compound, space group, theory, heat capacity at constant volume (50 K) [J/(mol K)], heat capacity at constant volume (100 K) [J/(mol K)], heat capacity at constant volume (200 K) [J/(mol K)], heat capacity at constant volume (298 K) [J/(mol K)], heat capacity at constant volume (600 K) [J/(mol K)], heat capacity at constant volume (1000 K) [J/(mol K)]
InO₆RhSr₃, #167, r²SCAN, 40, 107, 190, 228, 261, 270
β1-NiZn, #123, r²SCAN, 10.2, 29.0, 42.8, 46.6, 49.0, 49.6